strontium gold arsenide SrAuAs (No. 187) by revTPSS -> volume of the conventional unit cell 74.14 Å³, number of formula units Z 1